Calculations on TiCo4Ga (F-43m, No. 216) with r²SCAN yield a Ti 3d PDOS per atom integrated over occupied states of 2.9, an occupied Ti 3d band center relative to the Fermi level of -2.33 eV, a Co 3d PDOS per atom integrated over occupied states of 7.8, an occupied Co 3d band center relative to the Fermi level of -2.94 eV, a Ga 4s PDOS per atom integrated over occupied states of 1.3 and an occupied Ga 4s band center relative to the Fermi level of -7.67 eV.
Calculations on Y6CrO12 (R-3) with r²SCAN yield an Y 4d PDOS per atom integrated over occupied states of 1.2, an occupied Y 4d band center relative to the valence band maximum of -2.24 eV, a Cr 3d PDOS per atom integrated over occupied states of 3.9, an occupied Cr 3d band center relative to the valence band maximum of -4.03 eV, an O 2p PDOS per atom integrated over occupied states of 4.9 and an occupied O 2p band center relative to the valence band maximum of -1.77 eV.
With r²SCAN, we obtain for MgAu2Ga (P63/mmc) an Au 5d PDOS per atom integrated over occupied states of 9.7, an occupied Au 5d band center relative to the Fermi level of -5.23 eV, a Ga 4s PDOS per atom integrated over occupied states of 1.5, an occupied Ga 4s band center relative to the Fermi level of -6.62 eV, a Ga 4p PDOS per atom integrated over occupied states of 2.7 and an occupied Ga 4p band center relative to the Fermi level of -3.77 eV.
With r2SCAN+U, we obtain for RbK2VF5 (Immm, No. 71) a Rb 4p PDOS per atom integrated over occupied states of 6.0, an occupied Rb 4p band center relative to the valence band maximum of -12.09 eV, a K 3p PDOS per atom integrated over occupied states of 6.0, an occupied K 3p band center relative to the valence band maximum of -14.53 eV, a V 3d PDOS per atom integrated over occupied states of 3.4 and an occupied V 3d band center relative to the valence band maximum of -0.80 eV.
With r²SCAN, we obtain for Sc2(SeO3)3·3H2O (R3c, No. 161) an O 2p PDOS per atom integrated over occupied states of 4.9 and an occupied O 2p band center relative to the valence band maximum of -2.64 eV.
Calculations on VMn5Ga2 (I4/mmm) with r²SCAN yield a V 3d PDOS per atom integrated over occupied states of 4.0, an occupied V 3d band center relative to the Fermi level of -2.05 eV, a Mn 3d PDOS per atom integrated over occupied states of 5.6, an occupied Mn 3d band center relative to the Fermi level of -3.24 eV, a Ga 4s PDOS per atom integrated over occupied states of 1.3 and an occupied Ga 4s band center relative to the Fermi level of -7.24 eV.
With r2SCAN+rVV10, we obtain for Tl4NpS4 (C2/m, No. 12) a Tl 6s PDOS per atom integrated over occupied states of 1.8, an occupied Tl 6s band center relative to the valence band maximum of -4.54 eV, a Tl 6p PDOS per atom integrated over occupied states of 1.0, a Np 6d PDOS per atom integrated over occupied states of 2.3, a Np 5f PDOS per atom integrated over occupied states of 3.9 and an occupied Np 5f band center relative to the valence band maximum of -1.03 eV.
With r²SCAN, we obtain for La2Au5Sn3 (C2/c, No. 15) a La 5d PDOS per atom integrated over occupied states of 2.1, an occupied La 5d band center relative to the Fermi level of -2.35 eV, a La 4f PDOS per atom integrated over occupied states of 0.2, an occupied La 4f band center relative to the Fermi level of -1.82 eV, an Au 5d PDOS per atom integrated over occupied states of 9.6 and an occupied Au 5d band center relative to the Fermi level of -4.88 eV.
With r²SCAN, we obtain for YScWO6 (P-31c, No. 163) an Y 4d PDOS per atom integrated over occupied states of 1.0, an occupied Y 4d band center relative to the valence band maximum of -2.61 eV, a Sc 3d PDOS per atom integrated over occupied states of 1.2, an occupied Sc 3d band center relative to the valence band maximum of -2.44 eV, a W 5d PDOS per atom integrated over occupied states of 3.0 and an occupied W 5d band center relative to the valence band maximum of -4.05 eV.
With r²SCAN, we obtain for Ni2AuSn4 (R-3m, No. 166) a Sn 5p PDOS per atom integrated over occupied states of 2.7 and an occupied Sn 5p band center relative to the Fermi level of -3.75 eV.
With r²SCAN, we obtain for Cu2AsTeSe2 (Cmc2_1, No. 36) a Cu 3d PDOS per atom integrated over occupied states of 9.7, an occupied Cu 3d band center relative to the Fermi level of -2.34 eV, an As 4s PDOS per atom integrated over occupied states of 1.8, an occupied As 4s band center relative to the Fermi level of -10.94 eV, an As 4p PDOS per atom integrated over occupied states of 3.0 and a Te 5s PDOS per atom integrated over occupied states of 1.8.
With r²SCAN, we obtain for Ti2ON2 (P1, No. 1) a Ti 3d PDOS per atom integrated over occupied states of 2.1, an occupied Ti 3d band center relative to the valence band maximum of -3.31 eV, an O 2p PDOS per atom integrated over occupied states of 4.9, an occupied O 2p band center relative to the valence band maximum of -4.08 eV, a N 2p PDOS per atom integrated over occupied states of 4.1 and an occupied N 2p band center relative to the valence band maximum of -2.57 eV.
With r²SCAN, we obtain for LiGdSn (P6_3mc, No. 186) a Gd 5d PDOS per atom integrated over occupied states of 2.1, an occupied Gd 5d band center relative to the Fermi level of -1.76 eV, a Gd 4f PDOS per atom integrated over occupied states of 7.0, an occupied Gd 4f band center relative to the Fermi level of -5.71 eV, a Sn 5s PDOS per atom integrated over occupied states of 1.4 and an occupied Sn 5s band center relative to the Fermi level of -7.11 eV.
Calculations on C12H30N8O6Pt (P-1, No. 2) with r2SCAN+rVV10 yield a N 2p PDOS per atom integrated over occupied states of 3.6, an occupied N 2p band center relative to the valence band maximum of -5.50 eV, a H 1s PDOS per atom integrated over occupied states of 0.5 and an occupied H 1s band center relative to the valence band maximum of -6.78 eV.
Calculations on La2PtAl (Amm2, No. 38) with r²SCAN yield a La 5d PDOS per atom integrated over occupied states of 2.1, an occupied La 5d band center relative to the Fermi level of -1.76 eV, a La 4f PDOS per atom integrated over occupied states of 0.1, an occupied La 4f band center relative to the Fermi level of -1.56 eV, a Pt 5d PDOS per atom integrated over occupied states of 8.9 and an occupied Pt 5d band center relative to the Fermi level of -3.48 eV.
With r²SCAN, we obtain for Ca2Hg (Pnma, No. 62) a Hg 5d PDOS per atom integrated over occupied states of 10 and an occupied Hg 5d band center relative to the Fermi level of -7.60 eV.